We ran r2SCAN+rVV10 on Cs2As4O7 [Imm2] and found that its unit cell volume (26 atoms) is 572.3 Å³.
When Sc₂GaN₃ [I4/mmm] is calculated with DFT (LDA), the unit cell volume is 125.2 Å³, the number of atoms in the cell is 12 and the volume per atom is 10.44 Å³.
When SrEuAu₂P₂ [P-3m1] is calculated with DFT (r2SCAN), the volume of the conventional unit cell is 135.5 Å³, the number of formula units Z is 1 and the volume per atom is 22.58 Å³.
We ran DFT (r2SCAN) on K4Ga3AlO8 [Pca21] and found that its unit cell volume is 951.0 Å³ and its number of formula units Z is 4.
When VRuRhZn [F-43m] is calculated with HSEsol, the unit cell volume is 205.0 Å³ and the number of formula units Z is 4.
We ran hybrid DFT (HSE06) on Na₈Bi₇SbO₂₄ [R3] and found that its volume of the conventional unit cell (hexagonal axes) is 1706 Å³, its number of formula units Z is 3 and its volume per atom is 14.22 Å³.
We ran DFT (r2SCAN) on ZrRh2Cu [Fm-3m] and found that its unit-cell volume (Z = 4) is 240.3 Å³ and its volume per atom is 15.02 Å³.
We ran revTPSS on YRu₂Sb₂ [I4/mmm] and found that its unit-cell volume is 205.9 Å³ and its number of formula units Z is 2.